First-principles data

Task: estimate the DFT (r2SCAN) result for YCo$_{2}$Sn$_{2}$ intermetallic (P2$_{1}$/m).
Answer: Y 4d contribution to N(E$_{F}$) in states per eV per Y atom 0.51, Co 3d contribution to N(E$_{F}$) in states per eV per Co atom 0.92, Sn 5s contribution to N(E$_{F}$) in states per eV per Sn atom 0.033 and Sn 5p contribution to N(E$_{F}$) in states per eV per Sn atom 0.23

Q: What does DFT (r2SCAN) give for AgIn3Sn (Fmmm)?
A: The Ag 4d contribution to N(E$_{F}$) in states per eV per Ag atom is 0.060, the In 5s contribution to N(E$_{F}$) in states per eV per In atom is 0.13, the In 5p contribution to N(E$_{F}$) in states per eV per In atom is 0.33, the Sn 5s contribution to N(E$_{F}$) in states per eV per Sn atom is 0.10 and the Sn 5p contribution to N(E$_{F}$) in states per eV per Sn atom is 0.38.

Q: What does DFT (r2SCAN) give for the barium niobium sulfide BaNbS$_{3}$ (Pm$\bar{3}$m)?
A: The Ba 5d contribution to N(E$_{F}$) in states per eV per Ba atom is 0.056, the Nb 4d contribution to N(E$_{F}$) in states per eV per Nb atom is 0.96 and the S 3p contribution to N(E$_{F}$) in states per eV per S atom is 0.11.

Task: estimate the r2SCAN+U result for Cs5Ce2Cl12 (C2/m).
Answer: Ce 5d contribution to N(E$_{F}$) in states per eV per Ce atom 0.002, Ce 4f contribution to N(E$_{F}$) in states per eV per Ce atom 5.33 and Cl 3p contribution to N(E$_{F}$) in states per eV per Cl atom 0.039

Q: What does DFT (r2SCAN) give for Au$_{8}$In$_{2}$Ga intermetallic (Immm)?
A: The Au 5d contribution to N(E$_{F}$) in states per eV per Au atom is 0.086, the In 5s contribution to N(E$_{F}$) in states per eV per In atom is 0.12, the In 5p contribution to N(E$_{F}$) in states per eV per In atom is 0.41, the Ga 4s contribution to N(E$_{F}$) in states per eV per Ga atom is 0.12 and the Ga 4p contribution to N(E$_{F}$) in states per eV per Ga atom is 0.31.

Q: What does DFT (r2SCAN) give for CmSi$_{2}$ (I4$_{1}$/amd)?
A: The Cm 6d PDOS at E$_{F}$ (states/eV/Cm atom) is 0.39, the Cm 5f PDOS at E$_{F}$ (states/eV/Cm atom) is 0.25 and the Si 3p contribution to N(E$_{F}$) in states per eV per Si atom is 0.20.

Task: estimate the DFT (r2SCAN) result for Mn2Pt9In (P4/mmm).
Answer: Mn 3d contribution to N(E$_{F}$) in states per eV per Mn atom 0.26, Pt 5d contribution to N(E$_{F}$) in states per eV per Pt atom 0.84, In 5s contribution to N(E$_{F}$) in states per eV per In atom 0.12 and In 5p contribution to N(E$_{F}$) in states per eV per In atom 0.11

Q: What does DFT (r2SCAN) give for V$_{2}$Ni$_{6}$Ru intermetallic (C2/m)?
A: The V 3d contribution to N(E$_{F}$) in states per eV per V atom is 0.87, the Ni 3d contribution to N(E$_{F}$) in states per eV per Ni atom is 0.87 and the Ru 4d contribution to N(E$_{F}$) in states per eV per Ru atom is 0.91.

Task: estimate the DFT (r2SCAN) result for ScTiSb (P4/nmm).
Answer: Sc 3d contribution to N(E$_{F}$) in states per eV per Sc atom 0.99, Ti 3d contribution to N(E$_{F}$) in states per eV per Ti atom 0.98, Sb 5s contribution to N(E$_{F}$) in states per eV per Sb atom 0.005 and Sb 5p contribution to N(E$_{F}$) in states per eV per Sb atom 0.042

Task: estimate the DFT (r2SCAN) result for ZrCo3Si2 (P6/mmm).
Answer: Zr 4d contribution to N(E$_{F}$) in states per eV per Zr atom 0.38, Co 3d contribution to N(E$_{F}$) in states per eV per Co atom 0.55 and Si 3p contribution to N(E$_{F}$) in states per eV per Si atom 0.19

Task: estimate the DFT (r2SCAN) result for the sodium cadmium platinum oxide Na$_{3}$Cd$_{2}$PtO$_{6}$ (C2/m).
Answer: Cd 4d contribution to N(E$_{F}$) in states per eV per Cd atom 0.064, Pt 5d contribution to N(E$_{F}$) in states per eV per Pt atom 1.48 and O 2p contribution to N(E$_{F}$) in states per eV per O atom 0.46

Q: What does DFT (r2SCAN) give for Co$_{3}$IrPt$_{4}$ intermetallic (Pmma)?
A: The Co 3d contribution to N(E$_{F}$) in states per eV per Co atom is 0.92, the Ir 5d contribution to N(E$_{F}$) in states per eV per Ir atom is 1.22 and the Pt 5d contribution to N(E$_{F}$) in states per eV per Pt atom is 0.44.

Q: What does DFT (r2SCAN) give for BaPd$_{2}$In$_{2}$Ga intermetallic (P4/mmm)?
A: The Ba 5d contribution to N(E$_{F}$) in states per eV per Ba atom is 0.47, the Pd 4d contribution to N(E$_{F}$) in states per eV per Pd atom is 0.16, the In 5s contribution to N(E$_{F}$) in states per eV per In atom is 0.039, the In 5p contribution to N(E$_{F}$) in states per eV per In atom is 0.48, the Ga 4s contribution to N(E$_{F}$) in states per eV per Ga atom is 0.062 and the Ga 4p contribution to N(E$_{F}$) in states per eV per Ga atom is 0.18.

Q: What does DFT (r2SCAN) give for Fe$_{2}$PdPt$_{6}$ intermetallic (C2/m)?
A: The Fe 3d contribution to N(E$_{F}$) in states per eV per Fe atom is 0.67, the Pd 4d contribution to N(E$_{F}$) in states per eV per Pd atom is 0.58 and the Pt 5d contribution to N(E$_{F}$) in states per eV per Pt atom is 0.62.

Q: What does DFT (r2SCAN) give for FeRhPd$_{2}$Pt$_{2}$ intermetallic (Pmc2$_{1}$)?
A: The Fe 3d contribution to N(E$_{F}$) in states per eV per Fe atom is 0.44, the Rh 4d contribution to N(E$_{F}$) in states per eV per Rh atom is 1.09, the Pd 4d contribution to N(E$_{F}$) in states per eV per Pd atom is 0.64 and the Pt 5d contribution to N(E$_{F}$) in states per eV per Pt atom is 0.69.

Q: What does DFT (r2SCAN) give for TiPdCuGa intermetallic (F$\bar{4}$3m)?
A: The Ti 3d contribution to N(E$_{F}$) in states per eV per Ti atom is 1.03, the Pd 4d contribution to N(E$_{F}$) in states per eV per Pd atom is 0.17, the Cu 3d contribution to N(E$_{F}$) in states per eV per Cu atom is 0.15, the Ga 4s contribution to N(E$_{F}$) in states per eV per Ga atom is 0.014 and the Ga 4p contribution to N(E$_{F}$) in states per eV per Ga atom is 0.22.

Q: What does DFT (r2SCAN) give for La$_{2}$YRhAl$_{3}$Si$_{2}$ (Amm2)?
A: The La 5d contribution to N(E$_{F}$) in states per eV per La atom is 0.52, the La 4f contribution to N(E$_{F}$) in states per eV per La atom is 0.053, the Y 4d contribution to N(E$_{F}$) in states per eV per Y atom is 0.46, the Rh 4d contribution to N(E$_{F}$) in states per eV per Rh atom is 0.31, the Al 3p contribution to N(E$_{F}$) in states per eV per Al atom is 0.21 and the Si 3p contribution to N(E$_{F}$) in states per eV per Si atom is 0.11.

Task: estimate the DFT (r2SCAN) result for Sr$_{2}$Co$_{2}$CP$_{2}$ (C2/m).
Answer: Sr 4d contribution to N(E$_{F}$) in states per eV per Sr atom 0.22, Co 3d contribution to N(E$_{F}$) in states per eV per Co atom 0.76, C 2p contribution to N(E$_{F}$) in states per eV per C atom 0.22 and P 3p contribution to N(E$_{F}$) in states per eV per P atom 0.33

Q: What does DFT (r2SCAN) give for TiNbPtAl intermetallic (Pmmm)?
A: The Ti 3d contribution to N(E$_{F}$) in states per eV per Ti atom is 0.79, the Nb 4d contribution to N(E$_{F}$) in states per eV per Nb atom is 0.96, the Pt 5d contribution to N(E$_{F}$) in states per eV per Pt atom is 0.33 and the Al 3p contribution to N(E$_{F}$) in states per eV per Al atom is 0.21.

Q: What does DFT (r2SCAN) give for BaCaMgAl intermetallic (F$\bar{4}$3m)?
A: The Ba 5d contribution to N(E$_{F}$) in states per eV per Ba atom is 0.76, the Ca 3d contribution to N(E$_{F}$) in states per eV per Ca atom is 0.56 and the Al 3p contribution to N(E$_{F}$) in states per eV per Al atom is 1.23.

Q: What does r2SCAN+rVV10 give for Ba4PtSBr2 (P2/m)?
A: The Ba 5d contribution to N(E$_{F}$) in states per eV per Ba atom is 0.57, the Pt 5d contribution to N(E$_{F}$) in states per eV per Pt atom is 0.050, the S 3p contribution to N(E$_{F}$) in states per eV per S atom is 0.041 and the Br 4p contribution to N(E$_{F}$) in states per eV per Br atom is 0.030.

Task: estimate the DFT (r2SCAN) result for Fe2Rh3Pt3 (Pmmm).
Answer: Fe 3d contribution to N(E$_{F}$) in states per eV per Fe atom 0.26, Rh 4d contribution to N(E$_{F}$) in states per eV per Rh atom 0.72 and Pt 5d contribution to N(E$_{F}$) in states per eV per Pt atom 0.44

Task: estimate the DFT (r2SCAN) result for the nickel zinc antimonide Ni$_{6}$ZnSb (P$\bar{6}$m2).
Answer: Ni 3d contribution to N(E$_{F}$) in states per eV per Ni atom 0.73, Zn 3d contribution to N(E$_{F}$) in states per eV per Zn atom 0.009, Sb 5s contribution to N(E$_{F}$) in states per eV per Sb atom 0.021 and Sb 5p contribution to N(E$_{F}$) in states per eV per Sb atom 0.19

Task: estimate the DFT (r2SCAN) result for the strontium chromium nitride SrCrN$_{2}$ (Cmce).
Answer: Sr 4d contribution to N(E$_{F}$) in states per eV per Sr atom 0.050, Cr 3d contribution to N(E$_{F}$) in states per eV per Cr atom 0.37 and N 2p contribution to N(E$_{F}$) in states per eV per N atom 0.064

Task: estimate the DFT (r2SCAN) result for HfTi$_{2}$Ir$_{2}$In$_{3}$ intermetallic (Amm2).
Answer: Hf 5d contribution to N(E$_{F}$) in states per eV per Hf atom 0.27, Ti 3d contribution to N(E$_{F}$) in states per eV per Ti atom 0.48, Ir 5d contribution to N(E$_{F}$) in states per eV per Ir atom 0.11, In 5s contribution to N(E$_{F}$) in states per eV per In atom 0.015 and In 5p contribution to N(E$_{F}$) in states per eV per In atom 0.11

Q: What does DFT (r2SCAN) give for Rh$_{2}$Ir$_{7}$Pt intermetallic (P$\bar{1}$)?
A: The Rh 4d contribution to N(E$_{F}$) in states per eV per Rh atom is 1.15, the Ir 5d contribution to N(E$_{F}$) in states per eV per Ir atom is 0.96 and the Pt 5d contribution to N(E$_{F}$) in states per eV per Pt atom is 0.77.

Task: estimate the DFT (r2SCAN) result for the magnesium nickel germanide MgNi$_{9}$Ge$_{2}$ (P4/mmm).
Answer: Ni 3d contribution to N(E$_{F}$) in states per eV per Ni atom 0.73, Ge 4s contribution to N(E$_{F}$) in states per eV per Ge atom 0.033 and Ge 4p contribution to N(E$_{F}$) in states per eV per Ge atom 0.17

Q: What does DFT (r2SCAN) give for BaCu$_{5}$In$_{2}$ intermetallic (Immm)?
A: The Ba 5d contribution to N(E$_{F}$) in states per eV per Ba atom is 0.65, the Cu 3d contribution to N(E$_{F}$) in states per eV per Cu atom is 0.091, the In 5s contribution to N(E$_{F}$) in states per eV per In atom is 0.087 and the In 5p contribution to N(E$_{F}$) in states per eV per In atom is 0.67.

Q: What does DFT (r2SCAN) give for Ba$_{3}$SrNi intermetallic (Pm$\bar{3}$m)?
A: The Ba 5d contribution to N(E$_{F}$) in states per eV per Ba atom is 0.70, the Sr 4d contribution to N(E$_{F}$) in states per eV per Sr atom is 0.84 and the Ni 3d contribution to N(E$_{F}$) in states per eV per Ni atom is 0.13.

Q: What does DFT (r2SCAN) give for CaRhPt intermetallic (Imma)?
A: The Ca 3d contribution to N(E$_{F}$) in states per eV per Ca atom is 0.092, the Rh 4d contribution to N(E$_{F}$) in states per eV per Rh atom is 0.84 and the Pt 5d contribution to N(E$_{F}$) in states per eV per Pt atom is 0.38.

Q: What does DFT (r2SCAN) give for ZrAg$_{2}$Zn intermetallic (P4mm)?
A: The Zr 4d contribution to N(E$_{F}$) in states per eV per Zr atom is 1.82, the Ag 4d contribution to N(E$_{F}$) in states per eV per Ag atom is 0.064 and the Zn 3d contribution to N(E$_{F}$) in states per eV per Zn atom is 0.021.

Q: What does DFT (r2SCAN) give for PuScSn$_{6}$ intermetallic (P4/mmm)?
A: The Pu 6d contribution to N(E$_{F}$) in states per eV per Pu atom is 0.35, the Pu 5f contribution to N(E$_{F}$) in states per eV per Pu atom is 2.07, the Sc 3d contribution to N(E$_{F}$) in states per eV per Sc atom is 0.58, the Sn 5s contribution to N(E$_{F}$) in states per eV per Sn atom is 0.066 and the Sn 5p contribution to N(E$_{F}$) in states per eV per Sn atom is 0.29.